DFT results

* SrHBr (strontium hydride bromide) (space group #129): PET-OMat-S (machine-learned potential) unit-cell volume (Z = 2) 134.2 Å³
* BaCdOSe (space group #186): DFT (PBEsol) volume of the conventional unit cell (Z = 2) 196.8 Å³
* ZnHg5Te6 (space group P1): PET-OMAD-S (machine-learned potential) unit cell volume 350.7 Å³, number of atoms in the cell 12
* GePbSi<sub>2</sub>C<sub>3</sub>Sn (space group #8): PET-OMat-S (machine-learned potential) conventional cell volume (16 atoms) 259.0 Å³
* K2InBr3 (space group Immm): vdW-DF-cx cell volume 426.8 Å³, number of atoms in the cell 12, volume per atom 35.57 Å³
* Ta<sub>3</sub>InB (space group #221): r²SCAN+SOC unit cell volume (5 atoms) 84.28 Å³
* Zr2VB4 (space group Immm): SOGGA unit cell volume (Z = 2) 150.3 Å³
* Bi4Se3O4 (space group Amm2): DFT (PBEsol) conventional cell volume (Z = 2) 426.7 Å³, volume per atom 19.40 Å³